Simulation summary

According to r²SCAN, CsGaTe$_2$ [C2] has a unit cell volume of 769.4 Å³ and a number of formula units Z of 4.